Computed values

[r2SCAN with HSE06 band edges] wolframite-type MgMoO4 (No. 13), point defect V_O, at (x, y, z) = (0.28, 0.39, 0.06), Wyckoff 4g (remark: further charges may be stable): emission width at 300 K (hole capture at charge +1) = 0.69 eV